Simulation summary

## Hf8RuTe6(001) surface in Pmmn
r²SCAN results
surface energy: 0.55 J/m²

## NiGeS in Pmn21
Boltzmann equation in r2SCAN+rVV10 results
remark: without scattering by electrons; metallic, and in good metals electrons carry most of the heat; the lattice part leaves out scattering by electrons, so may be too high
ratio of the best direction's lattice thermal conductivity to the worst's at 300 K by the Boltzmann equation in r2SCAN: 1.12
lattice thermal conductivity in its worst direction at 300 K by the Boltzmann equation in r2SCAN: 21.43 W/(m K)
mean lattice thermal conductivity at 300 K by the Boltzmann equation in r2SCAN: 22.52 W/(m K)

## La7Ni2S2 in Imm2
r²SCAN results
formation energy: -0.88 eV per atom

## Rh2Sr3 in Cmmm
r²SCAN results
resistivity times mean free path along worst axis: 38.8 ×10⁻¹⁶ Ω m²
spin polarisation of current: -1 %

## ordered Sn0.5Ge1.5C in P3m1
MVS results
density of states within about 0.2 eV of the Fermi level: 0.129 states/eV per atom

## C6H17GeN3S3 in P-1
r2SCAN+rVV10 results
hole mass (at 20° from [110]): 3.1 m_e
hole mass (at 3° from [1−1−1]): 6.1 m_e
hole mass (at 7° from [01−1]): 14 m_e

## Al4PdTi3 in P4/mmm
r²SCAN results
reflectance (450 nm): 47 %
reflectance (550 nm): 50 %
reflectance (633 nm): 54 %
reflectance (650 nm): 55 %

## lanthanum tantalum oxynitride in Ima2
r2SCAN+rVV10 results
bulk modulus: 202 GPa

## Ca2BiI in P4/mmm
PBEsol results
lattice constant a: 4.573 Å
lattice constant c: 6.290 Å
density: 5.252 g/cm³
mean distance to the nearest neighbour: 3.145 Å

## Ir4P2SnSr in P4/mmm
r²SCAN results
permittivity at 633 nm (ε1): 5.8
permittivity at 633 nm (ε2): 15

## Cl9CsW3 in P-3
r2SCAN+U+rVV10 results
elastic constant (C15): -3.8 GPa

## AgNb3O8 in Ibam
r2SCAN with spin–orbit coupling results
undoped conductivity over relaxation time (a, 900 K): 0.00016 ×10¹⁸ per Ω m s
undoped conductivity over relaxation time (b, 900 K): 0.00012 ×10¹⁸ per Ω m s
undoped conductivity over relaxation time (c, 900 K): 7.3e-05 ×10¹⁸ per Ω m s

## Ca4Au2AsP in P2/m
PBEsol results
volume: 25.8 Å³ per atom

## P4S3Y8 in C2/m
r²SCAN results
volume: 23.3 Å³ per atom

## FeCo4 in I4/m, (100) surface, 9.4 Å film
WC results
net magnetic moment: 1.98 μB per atom

## cuspidine-type Ga2La4O9, neutral lanthanum vacancy defect, 4e (0.17, 0.62, 0.57), La-rich environment
r²SCAN results
unrelaxed formation energy: 15.52 eV
change of net moment: 1 μB